With r²SCAN, we obtain for SnPdSr (No. 189) a cell volume of 220.6 Å³, a number of formula units Z of 3 and a volume per atom of 24.51 Å³.
With r²SCAN, we obtain for Rh4ErB4 (No. 142) a unit cell volume (Z = 8) of 828.0 Å³ and a volume per atom of 11.50 Å³.
Calculations on SnZnCuCrVMg (No. 12) with r²SCAN yield a unit cell volume (Z = 24) of 2316 Å³.
Calculations on Cd8SSe7 (No. 156) with SevenNet-0 (machine-learned potential) yield a cell volume V of 472.0 Å³, a number of formula units Z of 1 and a volume per atom of 29.50 Å³.